Simulation summary

monoclinic BaCu₂F₈ (barium copper fluoride) (space group C2, monoclinic) (evaluated at temperature T = 300 K) was studied in r2SCAN meta-GGA, where its κL along a equals 0.82 W/(m·K), its LTC along the b-axis equals 0.64 W/(m·K) and its lattice thermal conductivity along [001] equals 0.77 W/(m·K).

Ti4CrCN4 (space group I4mm) was studied in MS0 (remark: doubtful: it includes the strain energy of another functional's geometry), where its enthalpy of formation equals -1.42 eV/atom.

Within SevenNet-l3i5 (machine-learned potential), orthorhombic Cd₃STe₂ (space group Imm2, orthorhombic) (-2% biaxial strain parallel to (001)) is found to have a volume of 32.2 A^3/atom.

Within DFT-LDA, cubic Be₃HgTe₄ (beryllium mercury telluride) (space group P4̄3m, cubic) (+3% biaxial strain parallel to (110)) is found to have a softest optical mode frequency at q = 0 (negative if unstable) of 52.75 1/cm.

Within r²SCAN+rVV10, triclinic C₈H₂₀Cl₂CoN₄O₄ (space group P1̄, triclinic) is found to have a C 2p PDOS per atom integrated over occupied states of 2.9, a DOS-weighted average of E − E_VBM over occupied C 2p states of -5.35 eV, an O 2p PDOS per atom integrated over occupied states of 4.5, a DOS-weighted average of E − E_VBM over occupied O 2p states of -5.04 eV, a Cl 3p PDOS per atom integrated over occupied states of 5.6 and a DOS-weighted average of E − E_VBM over occupied Cl 3p states of -2.29 eV.

rhombohedral DyCsSe₂ (dysprosium cesium selenide) (space group R3̄m, rhombohedral) was studied in HSE06 hybrid DFT, where its largest single-site spin moment (m_max) equals 4.881 Bohr magnetons.

Within r2SCAN meta-GGA, trigonal Rb₃NdV₂O₈ (rubidium neodymium vanadium oxide) (space group P3̄m1, trigonal) is found to have a V–O nearest-neighbor distance of 1.65 angstrom, a Nd–O nearest-neighbor distance of 2.36 angstrom and a Rb–O nearest-neighbor distance of 2.71 angstrom.

Within DFT (PBEsol), monoclinic RbScSeS (space group Pm, monoclinic) ((3,3) superlattice) is found to have a volume of 25.1 A^3/atom.

tetragonal ZnMnGa₄Se₈ (zinc manganese gallium selenide) (space group P4̄, tetragonal) was studied in r²SCAN+rVV10, where its largest on-site spin moment (sphere-integrated) equals 4.25 Bohr magnetons.

Within r²SCAN+rVV10 with HSE06 band edges, Sm (0001) (P6₃/mmc) on top of TiS₂ (0001) (P3̄m1) (remark: this method failed a lab check: a barrier's change between two metals on one substrate; 4f levels left out) is found to have an electron Schottky barrier of 0.238 eV and a hole Schottky barrier of 0.377 eV.

Within r2SCAN meta-GGA, cubic Zn-Al compound ZnAl₃ (space group Pm3̄m, cubic) is found to have an unscreened Drude plasma energy of 11.87 eV, a lowest volume plasmon energy Ep of 15.72 eV, a plasmonic FOM (−Re ε/Im ε) at 633 nm of 0.93, a total solar absorptance of an opaque surface of 11 %, a luminous transmittance T_lum for a 10 nm thin film of 7 % and an average interband ε₂ between 800 and 2500 nm of 34.

Within r2SCAN meta-GGA, rhombohedral BaSrBiSbO₆ (space group R3, rhombohedral) (remark: signs depend on the cell's orientation) is found to have an e11 of -0.31 C/m2, an e14 of 0.89 C/m2, an e15 of -1.02 C/m2, an e22 of 0.57 C/m2, an e31 of -0.60 C/m2 and an e33 of -0.94 C/m2.